[r2SCAN] LiMg2RuH7 (10-10) surface (P63/mmc), Mg2H3-terminated, with 4 H beneath: filled surface states above valence top = 0.13 eV, empty surface states below conduction bottom = 0.12 eV, tensile surface stress averaged over directions = 0.7 N/m
[r2SCAN+U] Sr2Mn2SnO8 (C2/m), (110) surface, ending in O over O and Sr: filled surface states above valence top = 0.30 eV, empty surface states below conduction bottom = 0.30 eV, tensile surface stress averaged over directions = 0.6 N/m
[r2SCAN] Sr2PO3N (010) surface (Pnma), O-terminated, with Sr2PON beneath: filled surface states above valence top = 0.11 eV, empty surface states below conduction bottom = 1.08 eV, tensile surface stress averaged over directions = 1.0 N/m
[r2SCAN] LiHF2 (lithium bifluoride) (R-3m), (01-12) surface plane, F-terminated, with LiH beneath: filled surface states above valence top = 0.13 eV, tensile surface stress averaged over directions = 0.1 N/m
[r2SCAN] BaCaO2 (Pnma), (101) surface, ending in Ba over O and Ba: filled surface states above valence top = 0.52 eV, empty surface states below conduction bottom = 1.84 eV, tensile surface stress averaged over directions = -0.7 N/m